Calculated properties

* Sc₈As₃P₃S in R3̄m: DFT (r2SCAN) Sc-3d N(EF) per eV per Sc atom 0.55, As-4s N(EF) per eV per As atom 0.001, As-4p N(EF) per eV per As atom 0.063, P-3p N(EF) per eV per P atom 0.053, S-3p N(EF) per eV per S atom 0.011